crystal, symmetry, system, functional, remark, result
Ba₂Y₃S₆, No. 12, -, r2SCAN+rVV10, -, average volume per atom 27.4 Å³/atom
ZnBeTe₂, No. 31, Li_Be center, HSE, -, (0/-) acceptor level above the valence band 0.06 eV; (0/-) acceptor level below the conduction band 2.51 eV
KLi₃B₄O₈, No. 148, -, r²SCAN, -, r2SCAN band gap without spin-orbit coupling 5.92 eV
Ca₄IrAu, No. 15, -, r²SCAN, -, nearest-neighbour Ca–Ir distance 2.88 angstrom; nearest-neighbour Ca–Au distance 3.04 angstrom
Sc2TeSe2, Immm, -, "r2SCAN, without spin-orbit coupling, over all directions", -, electron effective mass m* 0.48 m₀
Eu2FeVO6, P21/c, -, r2SCAN+U, -, μ_Eu 6.31 μ_B; μ_Fe -3.94 μ_B; μ_V 0.76 μ_B
La3Ag2Au, Cmmm, -, r²SCAN, -, elastic constant C44 20.1 GPa; elastic constant C55 21.8 GPa; elastic constant C66 13.3 GPa
Sr₃NiPtO₆, No. 167, -, r2SCAN+U, -, Sr-projected mean phonon frequency 148 cm⁻¹; Ni-projected mean phonon frequency 165 cm⁻¹; Pt-projected mean phonon frequency 202 cm⁻¹; O-projected mean phonon frequency 396 cm⁻¹
KAgCd, No. 74, -, anisotropic Eliashberg theory in PBEsol, -, superconducting transition temperature from anisotropic Eliashberg theory 0.0 K
Mn₂NiRh₉, No. 123, -, r²SCAN, -, mean Bader atomic volume of manganese 9.8 Å^3; mean Bader atomic volume of nickel 10.3 Å^3; mean Bader atomic volume of rhodium 14.7 Å^3
PbMg(CO₃)₂, No. 148, -, r²SCAN, -, average volume per atom 11.6 Å³/atom
FeIr2Cd3, P4/mmm, -, r2SCAN+SOC, not the ground state, "near-Fermi-level density of states (DOS, window half-width ≈ 0.2 eV) 0.395 states/eV per atom; maximum spin magnetic moment on a single atom 3.090 μ_B; largest single-atom μ_orb (magnitude) 0.090 μ_B"
ClF, P21/c, at 4.5 GPa, r2SCAN+D3(BJ), -, lowest optical phonon frequency at Γ (imaginary shown as negative) 87.28 cm⁻¹
Ag13Sb2, P-1, 121Sb Mössbauer spectrum, r²SCAN, -, chemical isomer shift of antimony with respect to InSb -1.35 mm/s; Mössbauer quadrupole coupling of antimony -2.01 mm/s; EFG Vzz (Sb) 4.59 ×10²¹ V/m²; EFG asymmetry parameter η at the Sb site 0.67
SrRhPdSi₂, No. 119, -, r²SCAN, -, small-sphere absorption in water over the 400–700 nm range 26 μm²/μm³; small-sphere absorption in water over the 700–1350 nm range 7.2 μm²/μm³
CdTlSb, No. 62, -, r2SCAN+rVV10, -, spectral position of the reflectivity minimum 700 nm; reflectance at the dip 52 %
TiPd₇Cu₄, No. 164, -, r²SCAN, -, interband contribution to ε2 at 3 eV 12; interband contribution to ε2 at 5 eV 6.1
BiMoO₄F, No. 12, -, r²SCAN, -, elastic constant C46 0.7 GPa
NaBa3Nd3Si6O20, Ama2, -, r²SCAN, -, n-type DOS effective mass 0.51 m₀; conduction-band effective DOS at room temperature 9e+18 per cm³; energy difference between the first and second conduction bands 0.43 eV; mh 14 m₀; density of states effective mass of holes 12 m₀; effective density of states in the valence band at room temperature 1e+21 per cm³
trigonal CaI₂ (0001) on a hexagonal ZnO (112̄0) substrate, -, -, r2SCAN+rVV10, -, work of interfacial separation 0.32 J m-2; shortest interatomic distance across the interface 3.02 angstrom; interface dipole (ID) -0.71 eV
MgTi₂O₄, No. 1, -, r2SCAN+U, -, elastic constant C24 8.6 GPa; elastic constant C25 2.4 GPa; elastic constant C26 -0.8 GPa; elastic constant C34 1.4 GPa; elastic constant C35 -3.4 GPa; elastic constant C36 5.6 GPa
SrAuIn, No. 62, "neutral V_Au center, Au-rich conditions", r²SCAN, -, unrelaxed E_form 1.82 eV
Ag₂CuGeS₄(101) surface, No. 82, terminated by Ag over S, r²SCAN, -, work function Φ 5.19 eV
BeGeSb₂, No. 122, -, r2SCAN + spin-orbit coupling, "The undoped crystal's own electrons and holes change the coefficient by 10 μV/K or more up to 10¹⁹ per cm³ at 300 K, up to 10¹⁹ at 600 K and up to 10²⁰ at 900 K, and the second set's often at heavier doping and lower temperature too. Those values hang on the gap, and on giving electrons and holes the same relaxation time. r2SCAN usually makes a gap too narrow. HSE06 gives these bands a gap of 0.36 eV", undoped electrical conductivity over relaxation time at room temperature 0.68 ×10¹⁸ per Ω m s; undoped electrical conductivity over relaxation time at 600 K 2.5 ×10¹⁸ per Ω m s; undoped electrical conductivity over relaxation time at 900 K 5.1 ×10¹⁸ per Ω m s
LiKSO4, I-4, -, r²SCAN, -, electron effective mass m* 0.62 m₀
WRh₃As₅, No. 11, -, r2SCAN+rVV10, -, average volume per atom 16.8 Å³/atom
K₂Bi₂SeS₃, No. 1, -, r2SCAN+rVV10 shifted to the HSE06 gap, -, long-wavelength refractive index 2.59; high-frequency dielectric constant ε∞ 6.70; n(589 nm) 3.12; optical anisotropy Δn in the long-wavelength limit 0.421; birefringence at 589 nm 0.973; direct-transition absorption onset at α = 1 × 10⁴ cm⁻¹ 2.09 eV
ScIn3S6, R3, -, HSE, -, computed min. direct gap 2.457 eV
Cr5NiTe8, P2/m, -1.5% biaxial strain in the (001) plane, HSE, doubtful, maximum spin magnetic moment on a single atom 3.481 μ_B
Nb₂WAlC₂, No. 186, -, GGA-PBEsol, -, incompressibility 234 GPa
BaNiCo₂Cl₈, No. 147, -, HSE, -, computed Eg 4.21 eV
rhombohedral NaLuS₂ (101̄4) on a tetragonal In₂S₃ (001) substrate, -, -, r2SCAN+rVV10, -, work of interfacial separation 0.96 J m-2; shortest interatomic distance across the interface 2.61 angstrom; interface dipole (ID) -0.88 eV